Simulation summary

spinel MnFe2O4 [Fd-3m] was studied in rev-vdW-DF2, where its formation energy equals -1.47 eV per atom. Experiment gives it a formation enthalpy of -1228.8 kJ/mol (cubic, 298 K).
strontium lead sulfide (Sr2PbS3) [C2/c] was studied in r²SCAN, where its formation energy equals -1.87 eV per atom.